Simulation summary

| formula | symmetry | case | method | remark | result |
|---|---|---|---|---|---|
| Ta4Ru | I4/m | - | HISS+SOC | - | cell volume per atom 17.0 Å³ per atom |
| amorphous Sn72Si28 oxide | - | - | r2SCAN+rVV10 | a learned potential made the glass | mass per unit volume 5.171 g/cm3; Young's modulus of elasticity 93.752 GPa; cation coordination number (mean) 5.200; average bond length 1.966 Å; ΔEf -2.022 eV atom⁻¹ |
| ordered Mg0.75Hg0.25Te | P-43m | - | r2SCAN+rVV10 | - | cell volume per atom 33.7 Å³ per atom |
| Hf2V2C3 | I4/mmm | - | r2SCAN | - | crystal density 9.684 g/cm3; average nearest-neighbour interatomic distance 2.086 Å; a 4.527 Å; c-axis length 8.282 Å; avg. NN distance at the V site (4 neighbors) 2.167 Å |
| RbAg2TcCl8 | P-1 | - | r2SCAN+rVV10 | - | largest sphere-integrated spin magnetisation 2.01 μ_B |
| 2H delafossite cuprous aluminate | - | +2% biaxial strain in the (11-20) plane | GLLB-SC | - | computed energy gap 3.06 eV |
| Cs2PdF6 | Fm-3m | - | r2SCAN | - | rms vibrational amplitude of cesium along a single axis at T = 0 K 0.049 Å; rms vibrational amplitude of palladium along a single axis at T = 0 K 0.042 Å; rms vibrational amplitude of fluorine along a single axis at T = 0 K 0.073 Å |
| β-NaFeO2-type cadmium germanium nitride | - | - | r2SCAN with the gap of HSE06, with independent particles | - | imaginary refractive index k of the film at 633 nm 0.00; refractive index n of the film at 633 nm 2.47 |
| Ta2Pd3Pt2 | C2/m | - | r2SCAN | - | average Ta Bader charge 1.67 e; average Pd Bader charge -0.48 e; average Pt Bader charge -0.95 e |
| Sc2CF2 | P-3m1 | H interstitial defect, in the growth that favours it most | r2SCAN+rVV10 with HSE06 band edges | further charges may be stable | ΔEf(q = -1) with the Fermi energy at the VBM 3.01 eV |
| BiSiTe3 | R-3 | at 300 K | r2SCAN+rVV10 | - | median vg of heat-carrying phonons along the direction of lowest κ 0.84 km/s; median phonon scattering time for heat-carrying modes in the direction of poorest heat conduction 58 ps |
| ordered Mg0.25Hg0.75S | P-43m | Hg-site Ce | r2SCAN+rVV10 with HSE06 band edges | further charges may be stable | (+2/+1) thermodynamic transition level above the valence band edge 0.27 eV; (+2/+1) thermodynamic transition level below the conduction band edge 1.10 eV |
| C10H6Cl2AuI4N2 | P-1 | - | vdW-DF-C09 | - | density of states N(E) averaged over approximately EF ± 0.4 eV 0.112 states/eV per atom |
| Ti2AlN(10-10)/GaSb(110) stack | - | - | r2SCAN+rVV10 | - | closest atomic contact across the interface 2.54 Å; interfacial dipole -0.40 eV |
| CeEuCr2O6 | Imm2 | - | r2SCAN+U | - | Cr–O nearest-neighbor distance 1.96 Å; Ce–O nearest-neighbor distance 2.29 Å; Eu–O nearest-neighbor distance 2.35 Å |
| Sc2MgAu4Sn | R-3m | - | r2SCAN | - | per-atom electron population of the occupied Sn(5p) states 3.3; Sn 5p-band center vs. EF (occupied states) -3.49 eV |